DFT results

formula & symmetry & theory & nearest neighbours (Co–Ge) [Å] & nearest neighbours (Mn–Ge) [Å] & nearest neighbours (Ge–Ge) [Å] \\
\hline
Mn3Co4Ge6 & Cmm2, orthorhombic & r2SCAN & 2.36 & 2.51 & 2.59 \\